DFT results

1. BePO3F (space group P3m1): DFT (r2SCAN) total spin moment per formula unit 0.00 μB
2. MgHfZrZn (space group P4mm): DFT (r2SCAN) total spin moment per formula unit 0.15 μB
3. MnRh2Sb (space group I4/mmm): OFR2 total spin moment per formula unit 4.25 μB
4. EuScCu12As7 (space group P-6): PBE+U (remark: another spin order may be lower) total spin moment per formula unit 6.95 μB